Formula	Symmetry	Method	Result
ordered ScMg<sub>0.5</sub>Zn<sub>0.5</sub>Ga	P-6m2, #187	r2SCAN	ρλ product along the least favorable axis 20.0 ×10⁻¹⁶ Ω m²
As2 Cu2 Sc1	P-3m1, #164	r2SCAN	ρλ product along the least favorable axis 13.8 ×10⁻¹⁶ Ω m²
Al4 Au4 Ca1	P4<sub>2</sub>/nmc, #137	r2SCAN	ρλ product along the least favorable axis 31.3 ×10⁻¹⁶ Ω m²
AuGe4Te5	I4/mmm	r2SCAN+rVV10	ρλ product along the least favorable axis 33.4 ×10⁻¹⁶ Ω m²
Ir2 La6 Pd1 Rh1	R3, #146	r2SCAN	ρλ product along the least favorable axis 30.0 ×10⁻¹⁶ Ω m²
Cl1 Eu1 O4 S1	P2<sub>1</sub>/c, #14	r2SCAN	ρλ product along the least favorable axis 393 ×10⁻¹⁶ Ω m²; spin polarisation of the current 100 %
Au5 Cu5 In2	C2/m, #12	r2SCAN	ρλ product along the least favorable axis 10.9 ×10⁻¹⁶ Ω m²
Ag1 La1 Pt1	Pnma, #62	r2SCAN	ρλ product along the least favorable axis 30.3 ×10⁻¹⁶ Ω m²
Eu1 Mo6 S8	R-3, #148	r2SCAN	ρλ product along the least favorable axis 54.1 ×10⁻¹⁶ Ω m²; spin polarisation of the current -19 %
Ta2MnCo3	R-3m	r2SCAN	ρλ product along the least favorable axis 16.6 ×10⁻¹⁶ Ω m²; spin polarisation of the current -5 %
Cu1 Nb1 Pd1	P-6m2, #187	r2SCAN	ρλ product along the least favorable axis 8.26 ×10⁻¹⁶ Ω m²
Au7 Pt5 Sr1	Imm2, #44	r2SCAN	ρλ product along the least favorable axis 18.8 ×10⁻¹⁶ Ω m²